Simulation summary

Formula & Symmetry & Functional & Remark & Top optical phonon [cm-1] \\
\hline
KAgO₂ & Pmmm & SevenNet-l3i5+D3(BJ) (machine-learned potential) & without LO-TO splitting & 539 \\